1. AlSBr [C2/m, No. 12]: DFT-LDA calculated min. direct gap 3.036 eV
2. MgCu2SiO4 [C2/m, No. 12]: BEEF-vdW enthalpy of formation -1.85 eV/atom
3. Nb0.5Cr1.5AlC [P63/mmc, No. 194], random-alloy phase: r²SCAN V/N 12.3 Å3/atom
4. francium sodium vanadium chloride (Fr2NaVCl6) [Fm-3m, No. 225]: r2SCAN+U+rVV10 absolute value of the spin moment μ_S at the V site (SOC included) 1.76 μ_B, net μ_spin (SOC) 2.00 μB per formula unit
5. rubidium tin gallium fluoride (RbSnGaF6) [P1, No. 1]: GGA-PBEsol electron band mass 0.98 m0
6. Pt3SeS3Te2 [P3m1], P3m1 order with 0% unlike pairs: rev-vdW-DF2 V/N 20.5 Å3/atom
7. MnFe3 [P63/mmc]: r²SCAN plasma energy ħω_p 2.44 eV, square root of the mean-square Fermi velocity 1.93 ×10⁵ m/s, product of electrical resistivity ρ and carrier mean free path λ 19.3 ×10⁻¹⁶ Ω m², plasma frequency along the direction where it is lowest 2.42 eV, max. plasma freq. 2.50 eV, ρλ along the most favorable axis 19.3 ×10⁻¹⁶ Ω m²
8. calcium bismuth gallium oxide (Ca2BiGaO6) [P21/c, No. 14], Vac_Ca, in equilibrium with the phases into which the crystal would decompose: r2SCAN with HSE06 band edges defect formation energy of the +4 charge state for E_F at the valence band edge -0.53 eV, defect formation energy of the +3 charge state for E_F at the valence band edge -0.17 eV, defect formation energy of the +2 charge state for E_F at the valence band edge 0.25 eV, defect formation energy of the +1 charge state for E_F at the valence band edge 1.96 eV, defect formation energy of the 0 charge state for E_F at the valence band edge 3.37 eV, defect formation energy of the -1 charge state for E_F at the valence band edge 4.93 eV
9. NaAlC [P4/nmm]: HSE calculated smallest direct gap 3.01 eV
10. cobalt iron selenide (CoFeSe4) [P21/c, No. 14]: r²SCAN Co 3d PDOS per atom integrated over occupied states 7.8, DOS-weighted average of E − E_F over occupied Co 3d states -1.92 eV, Fe 3d PDOS per atom integrated over occupied states 6.9, DOS-weighted average of E − E_F over occupied Fe 3d states -1.74 eV, Se 4p PDOS per atom integrated over occupied states 4.3, DOS-weighted average of E − E_F over occupied Se 4p states -4.60 eV
11. bismuth gallium oxide (Bi3Ga5O12) [Ia-3d, No. 230]: HSE calculated band-gap energy 4.41 eV
12. barium lanthanum sulfide (Ba2LaS3) [C2/m, No. 12]: r2SCAN+rVV10 Ba 5d contribution to N(E_F) in states per eV per Ba atom 0.48, La 5d contribution to N(E_F) in states per eV per La atom 0.67, La 4f contribution to N(E_F) in states per eV per La atom 0.11, S 3p contribution to N(E_F) in states per eV per S atom 0.037
13. Sn4S5Te3 [P3m1]: r2SCAN+D3(BJ) lattice parameter along the a axis 3.819 Å, lattice parameter c 24.96 Å, theoretical density 5.363 g/cm3, average distance from each atom to its closest neighbor 2.706 Å
14. Nd4Si2O7Se3 [I41/amd, No. 141], at 300 K: r²SCAN cubic anharmonicity of the forces at classical thermal amplitudes as a percentage of the harmonic term 14, Γ_4ph as a percentage of Γ_total for heat-carrying phonons 20, percentage of lattice thermal conductivity from wave-like tunnelling 29
15. Sr3In2P4 [Pnnm]: r2SCAN+rVV10 vibrational free energy at 50 K 31 meV atom⁻¹, vibrational free energy at 100 K 27 meV atom⁻¹, vibrational free energy at 200 K 7 meV atom⁻¹, vibrational free energy at 298 K -23 meV atom⁻¹, vibrational free energy at 600 K -159 meV atom⁻¹, vibrational free energy at 1000 K -399 meV atom⁻¹
16. Zr6CoRh intermetallic [I4/mmm, No. 139]: r2SCAN + SOC m_orb(Co) for M ∥ c 0.052 μ_B, m_orb(Rh) for M ∥ c 0.012 μ_B, orbital magnetic moment of cobalt with spins along the a axis 0.057 μ_B
17. Ca2Bi2AlBO8 [Cm]: PBEsol+D3 electron band mass 0.50 m0
18. CdAg2SiTe4 [I-42m, No. 121], Te_Si: r2SCAN+rVV10 with HSE06 band edges number of singly occupied orbitals in the +1 charge state 1, number of singly occupied orbitals in the 0 charge state 0.00, number of singly occupied orbitals in the -1 charge state 1
19. strontium praseodymium rhodium oxide (Sr3PrRhO6) [R-3c, No. 167]: r²SCAN effective mass of holes in the a–b plane 4.3 m0, hole effective mass along the c axis 3.2 m0
20. potassium palladium gold oxide (K5PdAuO2) [P4/mmm, No. 123]: r2SCAN+rVV10 shifted to the HSE06 gap RI (long-wavelength limit) 2.20, electronic dielectric constant 4.85, refractive index at a wavelength of 589 nm 2.17, birefringence Δn at long wavelengths 0.004, birefringence Δn at 589 nm 0.085, energy at which direct absorption first reaches 1 per micrometre 1.10 eV
21. D019 Ir3W, +1.6% biaxial strain in the (11-20) plane: MS2 density of states N(E) averaged over approximately E_F ± 0.2 eV 0.552 states/eV per atom
22. Ca5Al2Sn5 intermetallic [C2/m, No. 12]: r²SCAN DOS at E_F with SOC 0.18 per eV per atom
23. Sr2Ga3 intermetallic [Fdd2, No. 43]: r²SCAN plasma energy ħω_p 2.76 eV, square root of the mean-square Fermi velocity 3.76 ×10⁵ m/s, product of electrical resistivity ρ and carrier mean free path λ 28.2 ×10⁻¹⁶ Ω m², plasma frequency along the direction where it is lowest 2.31 eV, max. plasma freq. 3.43 eV, ρλ along the most favorable axis 20.2 ×10⁻¹⁶ Ω m²
24. Gd2(C3H2O6)3·6H2O [R32, No. 155]: r2SCAN+rVV10 Gd 5d PDOS per atom integrated over occupied states 1.1, gadolinium 5d band centre (filled states only, valence band top at zero) -4.02 eV, Gd 4f PDOS per atom integrated over occupied states 7.0, gadolinium 4f band centre (filled states only, valence band top at zero) -2.45 eV, H 1s PDOS per atom integrated over occupied states 0.4, hydrogen 1s band centre (filled states only, valence band top at zero) -7.10 eV
25. cesium scandium neptunium sulfide (Cs3Sc2NpS6) [C2/m, No. 12]: r2SCAN+rVV10 V/N 27.1 Å3/atom
26. zinc rhodium fluoride (ZnRhF5) [C2/c, No. 15]: r²SCAN distance between the nearest zinc and fluorine atoms 1.91 Å, distance between the nearest rhodium and fluorine atoms 1.97 Å
27. indium aluminum nitride (InAl2N3) [Cmc21, No. 36]: r²SCAN N a-axis RMS displacement at 298 K 0.063 Å, root mean square displacement (RMSD) of N along the crystallographic b axis at 298 K 0.063 Å, N c-axis RMS displacement at 298 K 0.065 Å
28. Ti6GeBi2 [P-62m, No. 189]: r²SCAN mean Bader charge on titanium atoms 0.96 e, mean Bader charge on germanium atoms -2.33 e, mean Bader charge on bismuth atoms -1.73 e
29. zinc blende boron phosphide, -2.4% uniaxial strain along [001], other dimensions held: optB88-vdW E_strain 7.327 meV atom⁻¹, uniaxial stress (+ tensile, − compressive) -8.168 GPa
30. Y3Co7Pt2 intermetallic [R-3m, No. 166]: PBEsol+DMFT largest long-lived d-shell local moment in the paramagnetic state 0.642 μ_B, largest instantaneous d-shell magnetic moment 1.578 μ_B, quasiparticle mass renormalization 1.991
31. barium strontium indium arsenide (Ba2SrIn2As4) [C2/m, No. 12], +2.4% biaxial strain in the (001) plane: WC (remark: doubtful: the gap is so narrow that the bands may be crossed or inverted) calculated min. direct gap 0.095 eV
32. Te2Se [R3m]: PET-OMAD-S+D3(BJ) (machine-learned potential) mean κ_lat (T = 300 K) 1.888 W/m-K, 300 K lattice thermal conductivity (LTC) transverse to the c axis 2.111 W/m-K, κ_L,c(300 K) 1.443 W/m-K, lattice thermal conductivity (κ_xx + κ_yy + κ_zz)/3 at 300 K with one isotope per element 1.905 W/m-K